When MgIn2O4 [P4122] is calculated with r²SCAN (remark: signs depend on the cell's orientation), the r41 is 0.02 pm/V.

When Ba4PtAu2 [C2/m, monoclinic] is calculated with r²SCAN, the density of states at the Fermi level with spin-orbit coupling is 0.43 per eV per atom.